DFT results

Sr₃Cr(BO₃)₃ (R-3), at 300 K / r2SCAN+U / 3rd-order/2nd-order force ratio in percent for thermal displacements with classical statistics 14 / 100 × τ_4ph⁻¹/τ_total⁻¹ for heat-carrying modes 5 / coherence contribution to lattice thermal conductivity in percent 12